Task: estimate the HSE06 hybrid DFT result for a complex of Li replacing Zn and an O vacancy in indium gallium zinc oxide (InGaZnO4) (P2/m) (ordered alloy phase).
Answer: metastable (1+/0) donor level above the valence band 2.89 eV, metastable (1+/0) donor level below the conduction band 0.09 eV, metastable (0/1-) acceptor level above the valence band 2.84 eV and metastable (0/1-) acceptor level below the conduction band 0.14 eV

Q: What does r2SCAN meta-GGA give for a complex of Al replacing Ti and Mg replacing Ti in rutile titanium(IV) oxide (remark: sensitive to the host's soft mode)?
A: The metastable (0/1-) acceptor level above the valence band is -0.03 eV, the metastable (1-/2-) double acceptor level above the valence band is -0.34 eV and the metastable (2-/3-) triple acceptor level above the valence band is -0.26 eV.

Q: What does r2SCAN meta-GGA give for a complex of As replacing Te and As replacing Te in sphalerite-type cadmium(II) telluride (remark: the host may rearrange around As_Te–As_Te(0); a lower state of As_Te–As_Te(-1) may be missing)?
A: The metastable (0/1-) acceptor level above the valence band is 0.12 eV.

Q: What does r2SCAN meta-GGA give for a complex of F replacing O and Y replacing Sn in tetragonal tin(II) oxide (remark: F_O–Y_Sn(+2) has rearranged away from the named sites)?
A: The metastable (2+/1+) double donor level above the valence band is 0.17 eV.